| compound | symmetry | case | functional | remark | result | measured |
|---|---|---|---|---|---|---|
| Au2 Pd1 Zn8 | Imm2, No. 44 | - | r2SCAN meta-GGA | - | electrons per atom (filled shells, Pd 4d) 9.6; band centre from the Fermi level (filled shells, Pd 4d) -3.48 eV; electrons per atom (filled shells, Au 5d) 9.8; band centre from the Fermi level (filled shells, Au 5d) -5.33 eV; electrons per atom (filled shells, Zn 3d) 10; band centre from the Fermi level (filled shells, Zn 3d) -7.78 eV | - |
| Ba2RuAuN | P4/mmm | - | r2SCAN+rVV10 | - | reflectance (450 nm) 34 %; reflectance (550 nm) 46 %; reflectance (633 nm) 52 %; reflectance (650 nm) 52 % | - |
| Al$_{0.0625}$Ga$_{0.9375}$P$_{0.5}$Sb$_{0.5}$/Ge heterojunction on GaAs(110) | - | - | HSE06+SOC | - | hole barrier from the first layer into the second -0.242 eV; computed first layer's gap 1.064 eV; computed second layer's gap 0.711 eV | - |
| Li8 N2 Te1 | I4$_{1}$md, No. 109 | native N interstitial, in the growth that favours it most | r2SCAN with HSE06 band edges | - | formation energy with Fermi level at valence band top (charge -3) 10.37 eV | - |
| Cu2 S3 Sr2 | C2/m, No. 12 | - | r2SCAN meta-GGA | - | nearest neighbours (Cu–S) 2.28 Å; nearest neighbours (Sr–S) 2.92 Å | - |
| La7Ru2Au2 | Imm2 | - | r2SCAN meta-GGA | - | field gradient Vzz (Ru) -12.6 ×10²¹ V/m²; field gradient's asymmetry (Ru) 0.63; quadrupole coupling size (Ru) 140 MHz; highest NQR line (Ru) 39.4 MHz | - |
| Ni2 Pt3 | C2/m, No. 12 | on the lattice of Rh3Ni2 | PET-OMat-S (machine-learned potential) | - | lowest optical phonon at the zone centre (negative if imaginary) 121.0 cm⁻¹ | - |
| MnSn2 | Fddd | - | r2SCAN meta-GGA | - | formation energy 0.02 eV per atom | MnSn2 (tetragonal, I4/mcm): formation enthalpy = -27.4 kJ/mol, or -0.0947 eV/atom (298 K) |
| Ti$_{2}$ZnN MAX phase | - | - | r2SCAN meta-GGA | - | volume 13.0 Å³ per atom | - |
| Cu4 Hf2 Pd3 | C2/m, No. 12 | - | r2SCAN meta-GGA | - | mean interband ε2 from 800 to 2500 nm 27 | - |
| As4 I1 O6 Rb1 | P6/mmm, No. 191 | - | r2SCAN+rVV10 shifted to the HSE06 gap | - | refractive index at long wavelengths 2.04; electronic permittivity 4.17; refractive index at 589 nm 2.11; birefringence at long wavelengths 0.157; birefringence at 589 nm 0.182; Abbe number 20 | - |
| Fm$\bar{3}$m Rh$_{2}$P (110) on Fd$\bar{3}$m MgAl$_{2}$O$_{4}$ (110) | - | - | r2SCAN+rVV10 with HSE06 band edges | this method failed a lab check: a barrier's change between two metals on one substrate | electron barrier 3.62 eV; hole barrier 3.65 eV | - |
| CdZnSe2 | I-42d | interstitial Se | r2SCAN+rVV10 with HSE06 band edges | - | emission width at 300 K (electron capture at charge +1) 0.27 eV | - |
| La1 Mg1 Y1 | I4mm, No. 107 | +2.25% shear strain between [110] and [001] | HSE06 hybrid DFT | - | computed band gap 0.00 eV | - |
| Al8 La1 Mn4(110) | I4/mmm, No. 139 | terminated by LaMn$_{2}$ over 2 Al and, on the other side, terminated by 2 Al over 2 Al and 2 Mn | r2SCAN meta-GGA | - | mean surface energy 1.53 J/m²; mean tensile surface stress averaged over directions 0.9 N/m | - |
| Zn4Be13S16 | C2 | temperature: 300 | Boltzmann equation in r2SCAN | - | mean lattice thermal conductivity at 300 K by the Boltzmann equation in r2SCAN 19.24 W/(m K); mean width of the phonons, as a share of their frequency, in r2SCAN at 300 K 0.9 %; share of the lattice thermal conductivity that is tunnelling between modes at 300 K by the Boltzmann equation in r2SCAN 4.07 % | - |
| Cs1 F2 Tl1(001) | C2/m, No. 12 | 16.2 Å film | HSE06 hybrid DFT | - | surface electron affinity 1.34 eV | - |
| Hf1 K2 S2 Se1 | Cmcm, No. 63 | - | HSE06 hybrid DFT | - | computed least direct gap 2.38 eV; computed band gap with spin-orbit coupling 2.37 eV; computed least direct gap with spin-orbit coupling 2.37 eV | - |
| Cu3 Sn4 U3 | I$\bar{4}$3d, No. 220 | - | r2SCAN meta-GGA | - | sizes of spin moments (with spin-orbit coupling, U) 2.20 μB | - |
| Ge7 Mn2 Th3 | Cmmm, No. 65 | - | r2SCAN meta-GGA | - | magnetic moment 0.00 μB per atom | - |
| Ag1 F1 | - | two-dimensional structure, -2% biaxial strain in its plane | HSE06 hybrid DFT | - | computed smallest direct gap 2.742 eV | - |
| BaCuBiTe3 | P-1 | - | r2SCANh | - | computed widest gap near the Fermi level 1.256 eV; computed gap between filled and empty levels 1.256 eV | - |
| Ca2 Mg1 Mo1 O6 | P2$_{1}$/c, No. 14 | - | r2SCAN meta-GGA | - | electron Frohlich coupling 3.12; electron polaron binding 251 meV; mean longitudinal polar phonon 77 meV | - |
| Am1 O8 Th3 | R$\bar{3}$m, No. 166 | - | r2SCAN meta-GGA | - | sizes of spin moments (with spin-orbit coupling, Am) 4.47 μB | - |
| B6 Hf1 V2 | P6/mmm, No. 191 | - | HSE12 | - | volume 8.4 Å³ per atom | - |
| Cs$_{2}$V$_{2}$O$_{6}$·H$_{2}$O | Pbcm, No. 57 | - | r2SCAN meta-GGA | - | field gradient Vzz (V) -3.77 ×10²¹ V/m²; field gradient's asymmetry (V) 0.66; quadrupole coupling size (V) 4.75 MHz; highest NQR line (V) 0.970 MHz; field gradient Vzz (H) 3.64 ×10²¹ V/m²; field gradient's asymmetry (H) 0.11 | - |
| Mg1 Se3 Si1 | R$\bar{3}$, No. 148 | - | GLLB-SC | - | computed smallest direct gap 2.036 eV | - |
| F1 Ga1 O1 | P4$_{1}$2$_{1}$2, No. 92 | at 600 K | r2SCAN meta-GGA | - | median speed (heat carriers along the best direction) 3.0 km/s; median lifetime (heat carriers along the best direction) 3.2 ps | - |
| Au1 Ga1 Hf1 | F$\bar{4}$3m, No. 216 | +2% biaxial strain in the (001) plane | HSE06 hybrid DFT | - | computed smallest direct gap 1.154 eV | - |
| Ag5 Al1 Te4 | P$\bar{4}$2m, No. 111 | - | HSE06 hybrid DFT | - | computed band gap 0.00 eV | - |
| Ir4 Si10 Y5 | P4/mbm, No. 127 | - | r2SCAN meta-GGA | - | mean Bader basin volume (Y) 14.5 Å³; mean Bader basin volume (Ir) 24.2 Å³; mean Bader basin volume (Si) 17.0 Å³ | - |
| C2 Hf1 Mo3 N4 Zr2 | Amm2, No. 38 | - | r2SCAN meta-GGA | doubtful: the cell and its end members may not have kept one structure | energy of mixing from Hf2ZrCN2 and Mo2ZrCN2 in the I4/mmm structure -10.67 meV/atom | - |